DFT results

Q: What does r²SCAN give for TaNb14Ga (space group P4/mmm)?
A: The ratio of absorption cross-section to particle volume for a small sphere suspended in water at wavelengths of 400 to 700 nm is 14 μm²/μm³ and the ratio of absorption cross-section to particle volume for a small sphere suspended in water at wavelengths of 700 to 1350 nm is 3.2 μm²/μm³.

Task: estimate the r²SCAN result for AcFePH (space group P4/nmm, no. 129).
Answer: ratio of absorption cross-section to particle volume for a small sphere suspended in water at wavelengths of 400 to 700 nm 13 μm²/μm³ and ratio of absorption cross-section to particle volume for a small sphere suspended in water at wavelengths of 700 to 1350 nm 4.2 μm²/μm³

Q: What does r²SCAN give for LaPdAsO (space group P4/nmm, no. 129)?
A: The ratio of absorption cross-section to particle volume for a small sphere suspended in water at wavelengths of 400 to 700 nm is 9.4 μm²/μm³ and the ratio of absorption cross-section to particle volume for a small sphere suspended in water at wavelengths of 700 to 1350 nm is 17 μm²/μm³.

Task: estimate the r²SCAN result for YIr3B2 (space group P6/mmm, no. 191).
Answer: ratio of absorption cross-section to particle volume for a small sphere suspended in water at wavelengths of 400 to 700 nm 15 μm²/μm³ and ratio of absorption cross-section to particle volume for a small sphere suspended in water at wavelengths of 700 to 1350 nm 4.7 μm²/μm³